## SrAuTeO6 (C2)
r²SCAN shifted to the HSE06 gap results
calculated onset above band gap: 0.09 eV
onset of direct absorption at 10 per μm: 2.09 eV
efficiency of an ideal solar cell 0.5 μm thick by direct absorption: 11.6 %

## NaTl2F3 (Immm)
r²SCAN+rVV10 shifted to the HSE06 gap results
calculated onset above band gap: 0.01 eV
direct absorption at 589 nm: 0.00 per μm
efficiency of an ideal solar cell 0.5 μm thick by direct absorption: 11.7 %

## BaAgP (P6̄m2)
r²SCAN+rVV10 shifted to the HSE06 gap results
calculated onset above band gap: 0.77 eV
onset of direct absorption at 10 per μm: 2.22 eV
direct absorption at 589 nm: 8.2 per μm
efficiency of an ideal solar cell 0.5 μm thick by direct absorption: 10.9 %

## Rb₃Sm₂TbTe₆ (C2/m)
r²SCAN+rVV10 shifted to the HSE06 gap results
remark: 4f levels left out
calculated onset above band gap: 0.85 eV
onset of direct absorption at 10 per μm: 2.86 eV
direct absorption at 589 nm: 0.00 per μm
efficiency of an ideal solar cell 0.5 μm thick by direct absorption: 5.1 %

## K₂ScCrSe₄ (P2/m)
r²SCAN+rVV10 shifted to the HSE06 gap results
calculated onset above band gap: 0.33 eV
onset of direct absorption at 10 per μm: 2.34 eV
direct absorption at 589 nm: 1.0 per μm
efficiency of an ideal solar cell 0.5 μm thick by direct absorption: 18.3 %

## Cs2FeCrS4 (Fddd)
r²SCAN+rVV10 shifted to the HSE06 gap results
calculated onset above band gap: 0.13 eV
onset of direct absorption at 10 per μm: 2.84 eV
direct absorption at 589 nm: 4.3 per μm
efficiency of an ideal solar cell 0.5 μm thick by direct absorption: 17.9 %

## Cs2TiP2 (Ibam)
r²SCAN+rVV10 shifted to the HSE06 gap results
calculated onset above band gap: 0.00 eV
onset of direct absorption at 10 per μm: 1.28 eV
direct absorption at 589 nm: 8.9 per μm
efficiency of an ideal solar cell 0.5 μm thick by direct absorption: 31.2 %

## CsNiO₂ (C2/m)
r²SCAN+U shifted to the HSE06 gap results
calculated onset above band gap: 0.03 eV
onset of direct absorption at 10 per μm: 3.11 eV
direct absorption at 589 nm: 0.00 per μm
efficiency of an ideal solar cell 0.5 μm thick by direct absorption: 4.3 %

## Eu(OH)At (Pnma)
r²SCAN shifted to the HSE06 gap results
calculated onset above band gap: 0.72 eV
onset of direct absorption at 10 per μm: 3.33 eV
direct absorption at 589 nm: 0.017 per μm
efficiency of an ideal solar cell 0.5 μm thick by direct absorption: 10.4 %

## Y₂Cu₂O₅ (Pnma)
r²SCAN shifted to the HSE06 gap results
calculated onset above band gap: 0.11 eV
onset of direct absorption at 10 per μm: 2.53 eV
direct absorption at 589 nm: 0.00 per μm
efficiency of an ideal solar cell 0.5 μm thick by direct absorption: 12.1 %

## Fe₄O₅F₃ (P1)
r²SCAN+U shifted to the HSE06 gap results
calculated onset above band gap: 0.41 eV
onset of direct absorption at 10 per μm: 1.83 eV
direct absorption at 589 nm: 20 per μm
efficiency of an ideal solar cell 0.5 μm thick by direct absorption: 19.5 %

## In2NpCl3F3 (Amm2)
r²SCAN shifted to the HSE06 gap results
calculated onset above band gap: 0.08 eV
onset of direct absorption at 10 per μm: 3.31 eV
direct absorption at 589 nm: 6.2 per μm
efficiency of an ideal solar cell 0.5 μm thick by direct absorption: 29.6 %

## Zn₂CrTa₂O₈ (C2/c)
r²SCAN+U shifted to the HSE06 gap results
calculated onset above band gap: 0.04 eV
onset of direct absorption at 10 per μm: 2.80 eV
direct absorption at 589 nm: 0.00 per μm
efficiency of an ideal solar cell 0.5 μm thick by direct absorption: 14.8 %

## Cs₂Rb₃OsO₆ (C2/m)
r²SCAN shifted to the HSE06 gap results
calculated onset above band gap: 0.05 eV
onset of direct absorption at 10 per μm: 1.38 eV
direct absorption at 589 nm: 0.00 per μm
efficiency of an ideal solar cell 0.5 μm thick by direct absorption: 12.9 %

## AuSeO₄ (P1̄)
r²SCAN+rVV10 shifted to the HSE06 gap results
calculated onset above band gap: 0.04 eV
onset of direct absorption at 10 per μm: 1.12 eV
direct absorption at 589 nm: 2.4 per μm
efficiency of an ideal solar cell 0.5 μm thick by direct absorption: 30.6 %

## LaSe₂F (C2/m)
r²SCAN shifted to the HSE06 gap results
calculated onset above band gap: 0.87 eV
onset of direct absorption at 10 per μm: 2.91 eV
direct absorption at 589 nm: 1.5 per μm
efficiency of an ideal solar cell 0.5 μm thick by direct absorption: 12.1 %

## K3La3SnS8 (R-3m)
r²SCAN+rVV10 shifted to the HSE06 gap results
calculated onset above band gap: 0.15 eV
onset of direct absorption at 10 per μm: 3.99 eV
direct absorption at 589 nm: 2.1 per μm
efficiency of an ideal solar cell 0.5 μm thick by direct absorption: 22.5 %

## Rb₈Au₂O₃ (C2/m)
r²SCAN+rVV10 shifted to the HSE06 gap results
calculated onset above band gap: 0.33 eV
onset of direct absorption at 10 per μm: 2.38 eV
direct absorption at 589 nm: 0.78 per μm
efficiency of an ideal solar cell 0.5 μm thick by direct absorption: 17.3 %

## AgMnV2O7 (C2)
r²SCAN+U shifted to the HSE06 gap results
calculated onset above band gap: 0.02 eV
onset of direct absorption at 10 per μm: 2.18 eV
direct absorption at 589 nm: 7.5 per μm
efficiency of an ideal solar cell 0.5 μm thick by direct absorption: 23.4 %

## K3Tb2SbTe6 (C2/m)
r²SCAN+rVV10 shifted to the HSE06 gap results
remark: 4f levels left out
calculated onset above band gap: 0.13 eV
onset of direct absorption at 10 per μm: 2.58 eV
direct absorption at 589 nm: 0.00 per μm
efficiency of an ideal solar cell 0.5 μm thick by direct absorption: 10.8 %

## BaMg₂N₂ (I4/mmm)
r²SCAN shifted to the HSE06 gap results
calculated onset above band gap: 0.41 eV
onset of direct absorption at 10 per μm: 3.75 eV
direct absorption at 589 nm: 0.00 per μm
efficiency of an ideal solar cell 0.5 μm thick by direct absorption: 5.2 %

## Ca₂CeS₄ (Pbam)
r²SCAN shifted to the HSE06 gap results
calculated onset above band gap: 0.26 eV
onset of direct absorption at 10 per μm: 2.89 eV
direct absorption at 589 nm: 0.00 per μm
efficiency of an ideal solar cell 0.5 μm thick by direct absorption: 11.8 %

## Rb₂CuVS₄ (Fddd)
r²SCAN+rVV10 shifted to the HSE06 gap results
calculated onset above band gap: 0.28 eV
onset of direct absorption at 10 per μm: 2.76 eV
direct absorption at 589 nm: 0.00 per μm
efficiency of an ideal solar cell 0.5 μm thick by direct absorption: 9.3 %

## PuOCl₄ (I4/m)
r²SCAN+rVV10 shifted to the HSE06 gap results
calculated onset above band gap: 0.07 eV
onset of direct absorption at 10 per μm: 2.19 eV
direct absorption at 589 nm: 1.1 per μm
efficiency of an ideal solar cell 0.5 μm thick by direct absorption: 25.1 %

## KEu(NH₂)₄ (C2/c)
r²SCAN shifted to the HSE06 gap results
calculated onset above band gap: 0.00 eV
onset of direct absorption at 10 per μm: 2.70 eV
direct absorption at 589 nm: 0.00 per μm
efficiency of an ideal solar cell 0.5 μm thick by direct absorption: 12.5 %

## BiInAl₂Se₆ (C2/c)
r²SCAN+rVV10 shifted to the HSE06 gap results
calculated onset above band gap: 0.45 eV
onset of direct absorption at 10 per μm: 2.31 eV
direct absorption at 589 nm: 1.2 per μm
efficiency of an ideal solar cell 0.5 μm thick by direct absorption: 15.4 %

## Mg3Zr2TiN6 (C2/m)
r²SCAN shifted to the HSE06 gap results
calculated onset above band gap: 1.12 eV
onset of direct absorption at 10 per μm: 3.06 eV
direct absorption at 589 nm: 0.17 per μm
efficiency of an ideal solar cell 0.5 μm thick by direct absorption: 7.6 %

## Ag₃Sc₃HfS₈ (C2/m)
r²SCAN shifted to the HSE06 gap results
calculated onset above band gap: 0.51 eV
onset of direct absorption at 10 per μm: 3.03 eV
direct absorption at 589 nm: 0.00 per μm
efficiency of an ideal solar cell 0.5 μm thick by direct absorption: 9.5 %

## CaZn2TcN4 (Pmn21)
r²SCAN shifted to the HSE06 gap results
calculated onset above band gap: 0.07 eV
onset of direct absorption at 10 per μm: 1.56 eV
direct absorption at 589 nm: 19 per μm
efficiency of an ideal solar cell 0.5 μm thick by direct absorption: 28.5 %

## CoMn₃O₈ (P6₃mc)
r²SCAN+U shifted to the HSE06 gap results
calculated onset above band gap: 0.07 eV
onset of direct absorption at 10 per μm: 2.80 eV
direct absorption at 589 nm: 0.00 per μm
efficiency of an ideal solar cell 0.5 μm thick by direct absorption: 14.0 %

## BaYAuS₃ (Cmcm)
r²SCAN shifted to the HSE06 gap results
calculated onset above band gap: 0.30 eV
onset of direct absorption at 10 per μm: 3.54 eV
direct absorption at 589 nm: 0.00 per μm
efficiency of an ideal solar cell 0.5 μm thick by direct absorption: 6.5 %

## Ca₅GaBr₅ (C2/m)
r²SCAN+rVV10 shifted to the HSE06 gap results
calculated onset above band gap: 0.12 eV
onset of direct absorption at 10 per μm: 1.41 eV
direct absorption at 589 nm: 29 per μm
efficiency of an ideal solar cell 0.5 μm thick by direct absorption: 29.4 %